Computed values

Task: estimate the r2SCAN result for YCuSi2 (Cmcm, no. 63).
Answer: enthalpy of formation -0.62 eV per atom

Task: estimate the r2SCAN result for Ca4YAg5 (P4/mmm, no. 123).
Answer: 400–700 nm absorption cross section per volume of a sphere in water in the small-particle limit 46 μm²/μm³ and 700–1350 nm absorption cross section per volume of a sphere in water in the small-particle limit 7.4 μm²/μm³

Task: estimate the r2SCAN+rVV10 result for Rb4Hf3S14 (C2/c, no. 15).
Answer: effective mass of electrons 1.60 m_e

Q: What does r2SCAN+rVV10 give for monoclinic ZrO2(110) covered by TiN(100)?
A: The d_min (film–substrate) is 2.01 angstrom and the interface dipole is 0.218 eV.